First-principles data

1. tetragonal CaNiPtSi2 (I-4m2, no. 119): r²SCAN DOS(EF) (with SOC) 0.54 per eV per atom, cohesive energy Ec including the spin-orbit interaction 5.03 eV atom⁻¹
2. Ca2RhSnO6 (P21/c), at 300 K: r²SCAN cubic anharmonic force as a percentage of the harmonic force at classical thermal displacements 17, four-phonon scattering as a percentage of all scattering of heat-carrying phonons 7, wave-like tunneling share of κL in percent 7
3. LiTl2USe4 (P2/m): r²SCAN+rVV10 4p orbital population per Se atom (occupied states) 4.4, centroid of the occupied Se 4p PDOS (E_VBM = 0) -2.00 eV
4. tetragonal YPt2CuGa (I-4m2, no. 119): r²SCAN Bader volume averaged over Y sites 14.4 Å3, Bader volume averaged over Pt sites 23.9 Å3, Bader volume averaged over Cu sites 13.0 Å3, Bader volume averaged over Ga sites 13.5 Å3
5. Ba3Al(BO3)3 (R-3), interstitial O: HSE06 (0/+) level relative to the valence band maximum 0.98 eV, donor ionization energy (0/+) 5.36 eV, acceptor ionization energy (-/0) 2.51 eV, (-/0) level's depth below the conduction band minimum 3.84 eV, (2-/-) level relative to the valence band maximum 2.66 eV, (2-/-) level's depth below the conduction band minimum 3.69 eV
6. Ir3Y in contact with zirconia: r²SCAN (remark: a learned potential made the glass) electrode work function (WF) after interface cleavage 3.299 eV, rigid work of separation 3.227 J m-2
7. amorphous 72HfO2·22.2SiO2·5.8La2O3: r²SCAN+rVV10 (remark: a learned potential made the glass) mass density ρm 7.52 g/cc
8. monoclinic V2As4O15 (P21, no. 4): an optimally tuned hybrid (PBE-based, with a spin-orbit correction) calculated band gap indirectness (E_dir − Eg) from the optimally tuned hybrid 0.00 eV
9. monoclinic KCdFeCl5 (C2/c, no. 15): r²SCAN+U+rVV10 net magnetization 0.00 Bohr magnetons per atom
10. orthorhombic Sr2InAlO5 (Cmc21, no. 36): r²SCAN (remark: without LO-TO splitting) maximum zone-center phonon frequency (no LO-TO splitting) 804 cm^-1
11. wurtzite BeS (P63mc), +2% biaxial strain in the (0001) plane: DD-RSH-CAM calculated Eg 5.45 eV [experiment: unstrained BeS (F-43m): band gap = 5.5 eV]
12. triclinic MoRuCoAl9 (P1, no. 1): HSE06 DOS within ~0.4 eV of EF 0.154 states/eV per atom, spin polarisation of the electronic states near the Fermi level -3.94 %, largest local spin magnetic moment μ_spin 1.683 μB